Task: estimate the DFT-HSE06 result for Zn(CN)2 in P-43m.
Answer: magnetic moment per formula unit 0.00 μB

Q: What does DFT-r2SCAN give for Ge5As4 in P21/m?
A: The magnetic moment per formula unit is 0.00 μB.